| crystal | space group | system | theory | result |
|---|---|---|---|---|
| RuSrP | P4/nmm | -0.8% biaxial strain in the (001) plane | PBEsol+DMFT | electronic heat capacity coefficient 4.338 mJ/(mol K²) |
| In<sub>2</sub>PdSe<sub>4</sub> | P4/mcc | - | PET-MAD, harmonic, on a structure that the potential relaxed and DFT didn't | upper edge divided by lower edge of the lowest-frequency gap in the phonon spectrum computed with a machine-learning force field (1 without a gap) 1.16; E<sub>ZP</sub> (ML potential) 25.0 meV/atom; vibrational entropy at 298 K by a learned potential 282.1 J/(mol K) |
| VZrS<sub>4</sub> | Pc | - | PBEsol+DMFT | electronic heat capacity coefficient 48.888 mJ/(mol K²) |
| AgPd<sub>2</sub>V | P4/mmm | - | PET-OMAD-S (machine-learned potential) | lowest zone-center optical phonon frequency (negative if imaginary) 96.56 cm⁻¹; average linear CTE at room temperature 11.73 ×10⁻⁶ K⁻¹; Grüneisen parameter at room temperature 2.207; C<sub>p</sub> at room temperature 96.92 J/(mol K); entropy S at T = 298.15 K 136.24 J/(mol K) |